1. Ga₂InY₅ (No. 140): DFT (r2SCAN) main component Vzz of the EFG tensor at In 2.35 ×10²¹ V/m², asymmetry parameter of the electric field gradient at In 0.00, magnitude of the In quadrupole coupling constant 43.8 MHz, position of the highest-frequency peak in the indium NQR spectrum 7.31 MHz, main component Vzz of the EFG tensor at Ga 4.99 ×10²¹ V/m², asymmetry parameter of the electric field gradient at Ga 0.41
2. C₂₀H₂₀Br₄I₂N₄ (No. 2): r2SCAN+rVV10 main component Vzz of the EFG tensor at I 134 ×10²¹ V/m², asymmetry parameter of the electric field gradient at I 0.15, magnitude of the I quadrupole coupling constant 2223 MHz, position of the highest-frequency peak in the iodine NQR spectrum 664 MHz
3. Rb₂GeCl₆ (No. 225): r2SCAN+rVV10 main component Vzz of the EFG tensor at Rb 0.00 ×10²¹ V/m², main component Vzz of the EFG tensor at Ge 0.00 ×10²¹ V/m², main component Vzz of the EFG tensor at Cl 19.5 ×10²¹ V/m², asymmetry parameter of the electric field gradient at Cl 0.00, magnitude of the Cl quadrupole coupling constant 38.5 MHz, position of the highest-frequency peak in the chlorine NQR spectrum 19.3 MHz
4. Sc2Mn2Ge2C (I4/mmm): DFT (r2SCAN) main component Vzz of the EFG tensor at C 0.48 ×10²¹ V/m², asymmetry parameter of the electric field gradient at C 0.54
5. AlMnTa (No. 74): DFT (r2SCAN) main component Vzz of the EFG tensor at Ta -2.26 ×10²¹ V/m², asymmetry parameter of the electric field gradient at Ta 0.21, magnitude of the Ta quadrupole coupling constant 173 MHz, position of the highest-frequency peak in the tantalum NQR spectrum 37.0 MHz, main component Vzz of the EFG tensor at Mn 1.97 ×10²¹ V/m², asymmetry parameter of the electric field gradient at Mn 0.24
6. Ce₂KRb₃Se₆ (No. 12): r2SCAN+rVV10 main component Vzz of the EFG tensor at K 1.87 ×10²¹ V/m², asymmetry parameter of the electric field gradient at K 0.72, magnitude of the K quadrupole coupling constant 2.73 MHz, position of the highest-frequency peak in the potassium NQR spectrum 1.48 MHz, main component Vzz of the EFG tensor at Ce 8.01 ×10²¹ V/m², asymmetry parameter of the electric field gradient at Ce 0.75
7. Zn₃Rh₁₂Cr (No. 123): DFT (r2SCAN) main component Vzz of the EFG tensor at Cr -0.44 ×10²¹ V/m², asymmetry parameter of the electric field gradient at Cr 0.00, magnitude of the Cr quadrupole coupling constant 1.58 MHz, position of the highest-frequency peak in the chromium NQR spectrum 0.792 MHz
8. ZrH₂I₂Br₂ (No. 12): r2SCAN+rVV10 main component Vzz of the EFG tensor at Zr -16.3 ×10²¹ V/m², asymmetry parameter of the electric field gradient at Zr 0.09, magnitude of the Zr quadrupole coupling constant 69.2 MHz, position of the highest-frequency peak in the zirconium NQR spectrum 20.7 MHz, main component Vzz of the EFG tensor at H 3.19 ×10²¹ V/m², asymmetry parameter of the electric field gradient at H 0.01
9. Au₂Pt₅Hf (No. 139): DFT (r2SCAN) main component Vzz of the EFG tensor at Hf -5.06 ×10²¹ V/m², asymmetry parameter of the electric field gradient at Hf 0.00, magnitude of the Hf quadrupole coupling constant 412 MHz, position of the highest-frequency peak in the hafnium NQR spectrum 88.3 MHz
10. 1T-PtS2 (P-3m1): r2SCAN+rVV10 main component Vzz of the EFG tensor at S -5.92 ×10²¹ V/m², asymmetry parameter of the electric field gradient at S 0.00, magnitude of the S quadrupole coupling constant 9.93 MHz, position of the highest-frequency peak in the sulfur NQR spectrum 4.96 MHz
11. ReO3-type HfCaF₆: DFT (r2SCAN) main component Vzz of the EFG tensor at Ca 0.00 ×10²¹ V/m², main component Vzz of the EFG tensor at Hf 0.00 ×10²¹ V/m², main component Vzz of the EFG tensor at F 4.52 ×10²¹ V/m², asymmetry parameter of the electric field gradient at F 0.00
12. C₁₁H₁₆Cl₃N₃OV (No. 4): r2SCAN+rVV10 main component Vzz of the EFG tensor at V -1.41 ×10²¹ V/m², asymmetry parameter of the electric field gradient at V 0.14, magnitude of the V quadrupole coupling constant 1.77 MHz, position of the highest-frequency peak in the vanadium NQR spectrum 0.379 MHz, main component Vzz of the EFG tensor at O -3.63 ×10²¹ V/m², asymmetry parameter of the electric field gradient at O 0.28
13. CrNaP₂Se₆ (No. 5): r2SCAN+rVV10 main component Vzz of the EFG tensor at Na -0.098 ×10²¹ V/m², asymmetry parameter of the electric field gradient at Na 0.84, magnitude of the Na quadrupole coupling constant 0.247 MHz, position of the highest-frequency peak in the sodium NQR spectrum 0.137 MHz, main component Vzz of the EFG tensor at Cr -0.31 ×10²¹ V/m², asymmetry parameter of the electric field gradient at Cr 0.52
14. Ti3VFe2 (P4/mmm): DFT (r2SCAN) main component Vzz of the EFG tensor at V 4.64 ×10²¹ V/m², asymmetry parameter of the electric field gradient at V 0.00, magnitude of the V quadrupole coupling constant 5.84 MHz, position of the highest-frequency peak in the vanadium NQR spectrum 1.25 MHz, main component Vzz of the EFG tensor at Fe -1.77 ×10²¹ V/m², asymmetry parameter of the electric field gradient at Fe 0.00
15. RbTl2TcBr8 (P2/m): r2SCAN+rVV10 main component Vzz of the EFG tensor at Tc -2.23 ×10²¹ V/m², asymmetry parameter of the electric field gradient at Tc 0.32, magnitude of the Tc quadrupole coupling constant 6.97 MHz, position of the highest-frequency peak in the technetium NQR spectrum 1.15 MHz
16. Cs5In(P2Se6)2 (P42/m): r2SCAN+rVV10 main component Vzz of the EFG tensor at In -7.64 ×10²¹ V/m², asymmetry parameter of the electric field gradient at In 0.24, magnitude of the In quadrupole coupling constant 143 MHz, position of the highest-frequency peak in the indium NQR spectrum 23.7 MHz
17. Zn₂RaAs₂ (No. 139): DFT (r2SCAN) main component Vzz of the EFG tensor at As -0.85 ×10²¹ V/m², asymmetry parameter of the electric field gradient at As 0.00, magnitude of the As quadrupole coupling constant 6.41 MHz, position of the highest-frequency peak in the arsenic NQR spectrum 3.21 MHz
18. SrNiRh2Ga4 (R-3m): DFT (r2SCAN) main component Vzz of the EFG tensor at Sr 0.17 ×10²¹ V/m², asymmetry parameter of the electric field gradient at Sr 0.00, magnitude of the Sr quadrupole coupling constant 1.22 MHz, position of the highest-frequency peak in the strontium NQR spectrum 0.204 MHz
19. AlSc₂Y (No. 71): DFT (r2SCAN) main component Vzz of the EFG tensor at Al -0.45 ×10²¹ V/m², asymmetry parameter of the electric field gradient at Al 0.65, magnitude of the Al quadrupole coupling constant 1.59 MHz, position of the highest-frequency peak in the aluminum NQR spectrum 0.447 MHz
20. PdTi₂Si₂ (No. 127): DFT (r2SCAN) main component Vzz of the EFG tensor at Ti 2.38 ×10²¹ V/m², asymmetry parameter of the electric field gradient at Ti 1, magnitude of the Ti quadrupole coupling constant 14.2 MHz, position of the highest-frequency peak in the titanium NQR spectrum 2.72 MHz, main component Vzz of the EFG tensor at Pd -4.54 ×10²¹ V/m², asymmetry parameter of the electric field gradient at Pd 0.00
21. Ba3CeMnS6 (R-3c): r2SCAN+rVV10 main component Vzz of the EFG tensor at Ba 5.29 ×10²¹ V/m², asymmetry parameter of the electric field gradient at Ba 0.15, magnitude of the Ba quadrupole coupling constant 30.2 MHz, position of the highest-frequency peak in the barium NQR spectrum 15.2 MHz, main component Vzz of the EFG tensor at Mn -0.55 ×10²¹ V/m², asymmetry parameter of the electric field gradient at Mn 0.00
22. C₁₂H₁₀Co₂O₁₁S₂ (No. 15): r2SCAN+rVV10 main component Vzz of the EFG tensor at Co 9.87 ×10²¹ V/m², asymmetry parameter of the electric field gradient at Co 0.89, magnitude of the Co quadrupole coupling constant 100 MHz, position of the highest-frequency peak in the cobalt NQR spectrum 19.6 MHz, main component Vzz of the EFG tensor at S 15.6 ×10²¹ V/m², asymmetry parameter of the electric field gradient at S 0.41
23. OsUCd₂O₈ (No. 65): DFT (r2SCAN) main component Vzz of the EFG tensor at Cd -6.96 ×10²¹ V/m², asymmetry parameter of the electric field gradient at Cd 0.51
24. C₁₄H₁₅NO (No. 2): r2SCAN+rVV10 main component Vzz of the EFG tensor at O 14.2 ×10²¹ V/m², asymmetry parameter of the electric field gradient at O 0.16, magnitude of the O quadrupole coupling constant 8.76 MHz, position of the highest-frequency peak in the oxygen NQR spectrum 2.62 MHz, main component Vzz of the EFG tensor at N -11.9 ×10²¹ V/m², asymmetry parameter of the electric field gradient at N 0.10
25. Cu6AlSn (Pmm2): DFT (r2SCAN) main component Vzz of the EFG tensor at Al 0.40 ×10²¹ V/m², asymmetry parameter of the electric field gradient at Al 0.69, magnitude of the Al quadrupole coupling constant 1.43 MHz, position of the highest-frequency peak in the aluminum NQR spectrum 0.399 MHz, main component Vzz of the EFG tensor at Sn -1.71 ×10²¹ V/m², asymmetry parameter of the electric field gradient at Sn 0.63
26. Ba₃SiF (No. 12): r2SCAN+rVV10 main component Vzz of the EFG tensor at Si 4.50 ×10²¹ V/m², asymmetry parameter of the electric field gradient at Si 0.52, main component Vzz of the EFG tensor at F -0.92 ×10²¹ V/m², asymmetry parameter of the electric field gradient at F 0.16
27. Ga₂Pt₄NiMg (No. 123): DFT (r2SCAN) main component Vzz of the EFG tensor at Mg -0.74 ×10²¹ V/m², asymmetry parameter of the electric field gradient at Mg 0.00, magnitude of the Mg quadrupole coupling constant 3.58 MHz, position of the highest-frequency peak in the magnesium NQR spectrum 1.07 MHz, main component Vzz of the EFG tensor at Ni -2.01 ×10²¹ V/m², asymmetry parameter of the electric field gradient at Ni 0.00
28. Nb₄Ca₃O₁₂F₂ (No. 166): DFT (r2SCAN) main component Vzz of the EFG tensor at Ca -4.51 ×10²¹ V/m², asymmetry parameter of the electric field gradient at Ca 0.25, magnitude of the Ca quadrupole coupling constant 4.45 MHz, position of the highest-frequency peak in the calcium NQR spectrum 0.948 MHz, main component Vzz of the EFG tensor at F -1.79 ×10²¹ V/m², asymmetry parameter of the electric field gradient at F 0.00
29. Au₅Rh₂La₅ (No. 12): DFT (r2SCAN) main component Vzz of the EFG tensor at Rh -12.8 ×10²¹ V/m², asymmetry parameter of the electric field gradient at Rh 0.72
30. CeLiRbCl₆ (No. 163): r2SCAN+rVV10 main component Vzz of the EFG tensor at Rb -1.84 ×10²¹ V/m², asymmetry parameter of the electric field gradient at Rb 0.00, magnitude of the Rb quadrupole coupling constant 5.95 MHz, position of the highest-frequency peak in the rubidium NQR spectrum 2.98 MHz, main component Vzz of the EFG tensor at Li -0.015 ×10²¹ V/m², asymmetry parameter of the electric field gradient at Li 0.00
31. C₆H₁₈Br₄N₂Po (No. 9): r2SCAN+rVV10 main component Vzz of the EFG tensor at Po -332 ×10²¹ V/m², asymmetry parameter of the electric field gradient at Po 0.03
32. CdCeCsSe₃ (No. 63): r2SCAN+rVV10 main component Vzz of the EFG tensor at Cs 3.28 ×10²¹ V/m², asymmetry parameter of the electric field gradient at Cs 0.26, magnitude of the Cs quadrupole coupling constant 0.272 MHz, position of the highest-frequency peak in the cesium NQR spectrum 0.058 MHz, main component Vzz of the EFG tensor at Cd -7.55 ×10²¹ V/m², asymmetry parameter of the electric field gradient at Cd 0.04